DFT results

[rSCAN] tetragonal MoCrV₂ (P4/mmm, no. 123): density of states within about 0.2 eV of the Fermi level = 0.842 states/eV per atom, mean Fermi velocity = 5.154 10⁵ m/s
[RPA@r2SCAN] tetragonal Pd₄TiHf (P4/mmm, no. 123) (remark: doubtful: it includes the strain energy of another functional's geometry): energy relative to the Cmmm order = 8.969 meV/atom
[r2SCAN+rVV10] orthorhombic ZnCaBaTe₃ (Cmcm, no. 63): hole mass (along a) = 0.35 m_e, hole mass (along b) = 0.79 m_e, hole mass (along c) = 1.1 m_e
[r2SCAN+rVV10] Cu₂O (110)/Sc₂Te₃ (001): shortest distance across = 2.00 Å
[r²SCAN] rhombohedral AlGa₆As₇ (R3m, no. 160): formation energy = -0.48 eV/atom
[r²SCAN] rhombohedral Pt₆PdCa₂SrB₂ (R3̄m, no. 166): plasma frequency = 2.90 eV, rms Fermi velocity = 5.18 ×10⁵ m/s, resistivity times mean free path = 32.9 ×10⁻¹⁶ Ω m², lowest plasma frequency = 2.56 eV, highest plasma frequency = 3.50 eV, resistivity times mean free path along best axis = 25.5 ×10⁻¹⁶ Ω m²
[r2SCAN + SOC] monoclinic gold(I) fluoride (P2₁/m, no. 11) (remark: The undoped crystal's own electrons and holes change the coefficient by 10 μV/K or more up to 10²⁰ per cm³ at 300 K, up to 10²⁰ at 600 K and up to 10²⁰ at 900 K, and the second set's often at heavier doping and lower temperature too. Those values hang on the overlap, and on giving electrons and holes the same relaxation time. r2SCAN can close a real gap. HSE06 gives these bands a gap of 0.23 eV): undoped Seebeck coefficient (300 K) = 11 μV/K, undoped Seebeck coefficient (600 K) = 15 μV/K, undoped Seebeck coefficient (900 K) = 16 μV/K
[HSE06] orthorhombic MnLiFr₂O₄ (Cmc2₁, no. 36): computed least direct gap = 3.67 eV, computed band gap with spin-orbit coupling = 3.60 eV